{"compound": "monoclinic Al5GaP3As3", "space_group": "Cm", "method": "PET-MAD-S 1.6 (machine-learned potential)", "unit cell volume (Z = 2) [Å³]": 519.9}
{"compound": "chalcopyrite ZnSnN2", "space_group": "I-42d", "method": "r²SCAN+D3(BJ)-ATM", "unit cell volume (Z = 4) [Å³]": 214.2}